Calculated properties

- Zr2VRe (space group R-3m): HSEsol volume of the unit cell (hexagonal axes, 12 atoms) 215.7 Å³
- VNiSi (space group F-43m): MACE-MPA-0 (machine-learned potential) volume of the unit cell 164.6 Å³, number of atoms in the cell 12
- CaHgO2 (space group R-3m): r2SCAN volume of the unit cell (hexagonal axes) 207.0 Å³, number of formula units Z 3
- LuFe5Al7 (space group Imm2): PBE volume of the unit cell 370.5 Å³, number of formula units Z 2
- BaMgH2O2At2 (space group Cm): r2SCAN volume of the unit cell 389.5 Å³, number of atoms in the cell 16
- Ba4Hf3TiO12 (space group Amm2): AM05 volume of the unit cell 559.9 Å³, number of formula units Z 2
- Mg3Zn4Se7 (space group R3m): PET-OMat-S (machine-learned potential) volume of the unit cell (hexagonal axes, Z = 3) 1051 Å³
- Nb3Se4 (space group C2/m): r2SCAN volume of the unit cell 286.7 Å³, number of formula units Z 2
- CuO (space group Cmce): r²SCAN+rVV10 volume of the unit cell (16 atoms) 159.3 Å³
- Li2BiNbO6 (space group R3): PET-MAD-S 1.6+D3(BJ) (machine-learned potential) volume of the unit cell (hexagonal axes) 325.0 Å³, number of atoms in the cell 30
- MgZnGeO4 (space group Cm): PBEsol volume of the unit cell 332.9 Å³, number of atoms in the cell 28
- In4GeS3 (space group I4/mmm): MACE-MPA-0 (machine-learned potential) volume of the unit cell 362.4 Å³, number of atoms in the cell 16, volume per atom 22.65 Å³
- GaNbO4 (space group I-4m2): HSE06 volume of the unit cell 145.1 Å³, number of atoms in the cell 12
- La3InC (space group Pm-3m): r2SCAN volume of the unit cell (5 atoms) 144.9 Å³
- NbMn (space group R-3m): PBE volume of the unit cell (hexagonal axes) 89.48 Å³, number of atoms in the cell 6
- ZrTi3O8 (space group P2/m): rigid-ion Morse (force field) volume of the unit cell (12 atoms) 132.5 Å³
- Ca2Th2C3 (space group I213): r2SCAN volume of the unit cell 537.9 Å³, number of formula units Z 4
- NaPu4Cl10 (space group I4/m): r²SCAN+U volume of the unit cell 810.6 Å³, number of formula units Z 2
- ZrTi3Ge2 (space group Fmm2): PET-OMAD-S (machine-learned potential) volume of the unit cell 402.0 Å³, number of formula units Z 4
- fcc Ni: EAM (force field) volume of the unit cell 43.60 Å³, number of atoms in the cell 4
- ZrCuIn (space group F-43m): MACE-MPA-0 (machine-learned potential) volume of the unit cell 246.4 Å³, number of atoms in the cell 12
- Pt5TlSi (space group P4/mmm): PBEsol volume of the unit cell 112.1 Å³, number of formula units Z 1, volume per atom 16.01 Å³
- Sc2GeSe4 (space group C2/m): PBEsol volume of the unit cell (Z = 2) 329.9 Å³
- NaAuSe (space group P4/nmm): WC volume of the unit cell (6 atoms) 126.4 Å³, volume per atom 21.07 Å³